At the r²SCAN level, LaPd$_{4}$In$_{2}$Ga (R$\bar{3}$m, no. 166) shows an electron occupation of the 5s subshell per indium atom of 1.1, a DOS-weighted average of E − E$_{F}$ over occupied In 5s states of -6.08 eV, an electron occupation of the 5p subshell per indium atom of 2.0, a DOS-weighted average of E − E$_{F}$ over occupied In 5p states of -2.94 eV, an electron occupation of the 4s subshell per gallium atom of 1.1 and a DOS-weighted average of E − E$_{F}$ over occupied Ga 4s states of -7.01 eV.
According to r²SCAN, Sr2Rh4Ge3Sb (P-4m2) has an electron occupation of the 5s subshell per antimony atom of 1.6, a DOS-weighted average of E − E$_{F}$ over occupied Sb 5s states of -10.25 eV, an electron occupation of the 5p subshell per antimony atom of 3.4 and a DOS-weighted average of E − E$_{F}$ over occupied Sb 5p states of -3.93 eV.
According to r2SCAN+U, MgVO2 (Fd-3m) has an electron occupation of the 3d subshell per vanadium atom of 3.6, a normalized first moment of the occupied V 3d projected density of states about the VBM of -1.58 eV, an electron occupation of the 2p subshell per oxygen atom of 5.3 and a normalized first moment of the occupied O 2p projected density of states about the VBM of -5.48 eV.
At the r²SCAN level, VMnFeGe (F$\bar{4}$3m, no. 216) shows an electron occupation of the 3d subshell per vanadium atom of 3.9, a DOS-weighted average of E − E$_{F}$ over occupied V 3d states of -2.81 eV, an electron occupation of the 3d subshell per manganese atom of 6.1, a DOS-weighted average of E − E$_{F}$ over occupied Mn 3d states of -1.86 eV, an electron occupation of the 3d subshell per iron atom of 7.1 and a DOS-weighted average of E − E$_{F}$ over occupied Fe 3d states of -2.15 eV.
At the r²SCAN level, Nb$_{4}$MoSb$_{4}$ (I4/m, no. 87) shows an electron occupation of the 4d subshell per niobium atom of 4.4, a DOS-weighted average of E − E$_{F}$ over occupied Nb 4d states of -2.32 eV, an electron occupation of the 4d subshell per molybdenum atom of 5.2, a DOS-weighted average of E − E$_{F}$ over occupied Mo 4d states of -2.40 eV, an electron occupation of the 5s subshell per antimony atom of 1.5 and a DOS-weighted average of E − E$_{F}$ over occupied Sb 5s states of -9.77 eV.
At the r²SCAN level, 6H-perovskite Ba$_{3}$LaIr$_{2}$O$_{9}$ shows an electron occupation of the 5p subshell per barium atom of 5.9, a DOS-weighted average of E − E$_{F}$ over occupied Ba 5p states of -12.35 eV, an electron occupation of the 5d subshell per lanthanum atom of 1.4, a DOS-weighted average of E − E$_{F}$ over occupied La 5d states of -3.59 eV, an electron occupation of the 4f subshell per lanthanum atom of 0.3 and a DOS-weighted average of E − E$_{F}$ over occupied La 4f states of -2.70 eV.
According to r²SCAN, ZrMnNi (Imma, no. 74) has an electron occupation of the 4d subshell per zirconium atom of 3.2, a DOS-weighted average of E − E$_{F}$ over occupied Zr 4d states of -2.21 eV, an electron occupation of the 3d subshell per manganese atom of 5.7, a DOS-weighted average of E − E$_{F}$ over occupied Mn 3d states of -2.73 eV, an electron occupation of the 3d subshell per nickel atom of 8.8 and a DOS-weighted average of E − E$_{F}$ over occupied Ni 3d states of -2.39 eV.
At the r2SCAN+rVV10 level, In$_{2}$TeS$_{2}$ (I4$_{1}$md, no. 109) shows an electron occupation of the 5s subshell per indium atom of 1.0, a normalized first moment of the occupied In 5s projected density of states about the VBM of -5.75 eV, an electron occupation of the 5p subshell per indium atom of 1.6, an electron occupation of the 5s subshell per tellurium atom of 1.8, a normalized first moment of the occupied Te 5s projected density of states about the VBM of -9.90 eV and an electron occupation of the 5p subshell per tellurium atom of 4.4.